When Ag3Br6Gd [C2] is calculated with r2SCAN+rVV10, the energy above the convex hull is 24 meV per atom, the energy of cohesion is 3.35 eV/atom and the volumetric mass density is 5.71 g/cm3.